{"compound": "EuAg2Si2", "space_group": "Fmmm", "method": "PBEsol+SOC", "remark": "another spin order may be lower", "net moment [μB/formula unit]": 6.68}
{"compound": "Ba2CuSe3", "space_group": "P-6", "method": "LDA", "total magnetic moment [μB/formula unit]": 0.00}